Computed values

compound & space group & case & functional & remark & result & experiment \\
\hline
AsIn & Pnnm & - & r2SCAN+rVV10 & - & enthalpy of formation -0.29 eV/atom & AsIn (F-43m): formation enthalpy -58.6 kJ/mol (298 K) \\
Ca2Zn3 & Cmcm & - & r2SCAN meta-GGA & - & interband contribution to ε_2 at 0.5 eV 70; interband contribution to ε_2 at 0.75 eV 33; interband contribution to ε_2 at 1 eV 27; interband contribution to ε_2 at 1.25 eV 25; interband contribution to ε_2 at 1.5 eV 18; interband contribution to ε_2 at 2 eV 7.4 & - \\
F3Sb & Ama2 & - & vdW-DF3-opt2 & - & enthalpy of formation -2.41 eV/atom & formation enthalpy -915.5 kJ/mol (orthorhombic, 298 K) \\
Hf2ZrZn6 & P6/mmm & - & r2SCAN meta-GGA & - & G 77.4 GPa; Young modulus 191 GPa; Poisson's ratio σ 0.23; mass density 9.30 g/cc; bulk modulus −V(∂P/∂V) 120 GPa; A^U 0.27 & - \\
(001)-oriented AsCuGeTe surface & Pca2_1 & - & r2SCAN+rVV10 & - & specific surface energy 0.58 J/m^2 & - \\
Br2Ti & P-3m1 & for T = 300 K & r2SCAN+U+rVV10 & - & median group velocity of heat-carrying phonons along the direction of lowest thermal conductivity 0.90 km s⁻¹; median τ of heat-carrying phonons along the direction of lowest κ 19 ps & - \\
NbCo2Pd & P4/mmm & - & r2SCAN meta-GGA & - & number of 4d electrons per niobium atom in filled states 4.2; band center ε_4d − E_F of occupied Nb states -3.48 eV; number of 3d electrons per cobalt atom in filled states 7.9; band center ε_3d − E_F of occupied Co states -2.13 eV; number of 4d electrons per palladium atom in filled states 9.1; band center ε_4d − E_F of occupied Pd states -4.46 eV & - \\
211 MAX phase AlCTa2 & - & - & r2SCAN+D4 & the same as without the splitting, since it is a metal in r²SCAN+D4 & ω_max(Γ) with LO-TO splitting 670 cm^-1 & - \\
La2LiNaS4 & Imma & - & r2SCAN meta-GGA & - & E above hull 50 meV/atom; energy of cohesion 4.88 eV/atom; mass density 3.63 g/cc & - \\
BiGa & P2_1/m & - & r2SCAN+rVV10 & - & Ga 4s PDOS at E_F (states/eV/Ga atom) 0.10; Ga 4p PDOS at E_F (states/eV/Ga atom) 0.21; Bi 6s PDOS at E_F (states/eV/Bi atom) 0.037; Bi 6p PDOS at E_F (states/eV/Bi atom) 0.46 & - \\
D019 Co3Pt & - & double counting: fixed, bands: r2scan, kelvin: 600 & r2SCAN+DMFT at 600 K with a fixed double counting & - & magnetic-ion character at the poorer band edge in DMFT, set to 0 if gapless or if a wide band determines the gap 0.00 % & - \\
Sr2ZnP2 & Cmc21 & La on Sr's site, site 4a at 0 0.03 0, in the growth that favours it most & r2SCAN+rVV10 with HSE06 band edges & - & energy of formation for net charge +1 with the electron chemical potential at the VBM -0.55 eV; energy of formation for net charge 0 with the electron chemical potential at the VBM 0.98 eV & - \\
SiSn4 & P3 & - & r2SCAN meta-GGA & - & energy above the convex hull of competing phases 67 meV/atom; DOS(E_F) 0.07 per eV per atom & - \\
FeMnO12P3Ti & R3c & - & r2SCAN+U & - & one-dimensional rms displacement of Mn atoms at 0 K 0.049 Å; one-dimensional rms displacement of Fe atoms at 0 K 0.039 Å; one-dimensional rms displacement of Ti atoms at 0 K 0.038 Å; one-dimensional rms displacement of P atoms at 0 K 0.039 Å; one-dimensional rms displacement of O atoms at 0 K 0.060 Å & - \\
Sc5Si2Sn2 & Cmce & - & r2SCAN meta-GGA & - & electric field gradient V_zz at Sn 15.4 ×10²¹ V/m²; η_Q(Sn) 0.38; electric field gradient V_zz at Si 2.62 ×10²¹ V/m²; η_Q(Si) 0.31 & - \\
AgKNpS3 & Cmcm & - & r2SCAN meta-GGA & - & vibrational free energy at 50 K 29 meV/atom; vibrational free energy at 100 K 24 meV/atom; vibrational free energy at 200 K 2 meV/atom; vibrational free energy at 298 K -31 meV/atom; vibrational free energy at 600 K -175 meV/atom; vibrational free energy at 1000 K -425 meV/atom & - \\
CCo2GeTb2 & Immm & - & r2SCAN, harmonic & - & r²SCAN maximum phonon frequency ω_max 946 cm^-1; lowest wavenumber of the cell-doubling phonons calculated with r2SCAN (negative if imaginary) 24 cm^-1; ω_upper/ω_lower of the lowest phonon gap (r2SCAN, 1 if none) 1.03; square root of the one-axis MSD of germanium atoms at 0 K calculated with the r²SCAN functional 0.0431 Å; average vibrational frequency of Ge (r2SCAN) 162 cm^-1; average force constant of the Ge atoms from the r2SCAN meta-GGA 143 N/m & - \\
Sb2AsS2 & C2/m & Cl on S's site, site 4i at 0.2 0 0.74 & DD-RSH-CAM & further charges may be stable & (+/0) donor level above the valence band 0.55 eV; donor ionization energy (+/0) 0.00 eV & - \\
Pb4CdS5 & Immm & (100) surface, 4.1 Å film & vdW-DF2 & doubtful: the cells may differ in a second way, such as a distortion that only some of them made, so their differences needn't come from the stated change & E_vac − E_VBM 5.20 eV & - \\
AgAu4Ge3Sr2 & P-4m2 & - & r2SCAN meta-GGA & - & interband contribution to ε_2 at 0.5 eV 67; interband contribution to ε_2 at 0.75 eV 36; interband contribution to ε_2 at 1 eV 19; interband contribution to ε_2 at 1.25 eV 14; interband contribution to ε_2 at 1.5 eV 14; interband contribution to ε_2 at 2 eV 20 & - \\
LaO12Y7 & C2/c & Zr substituting for Y, site multiplicity 4, Wyckoff letter b, coordinates 0, 0.5, 0 & HSE06 hybrid DFT & further charges may be stable & (+/0) donor level above the valence band 4.93 eV; donor ionization energy (+/0) 0.63 eV; acceptor ionization energy (0/−) 5.44 eV; (0/−) acceptor level below the conduction band 0.13 eV & - \\
(001)-oriented AlGa2Sr surface & Pnma & 17.2-Å-thick slab & r2SCAN meta-GGA & - & specific surface energy 0.85 J/m^2 & - \\
BaMg3Pt & Pm-3m & - & r2SCAN meta-GGA & - & net magnetic moment μ 0.07 μB/atom & - \\
BaHfO9Si3 & P-6c2 & Al substituting for Si & r2SCAN with HSE06 band edges & further charges may be stable & acceptor ionization energy (0/−) 1.75 eV; (0/−) acceptor level below the conduction band 4.73 eV & - \\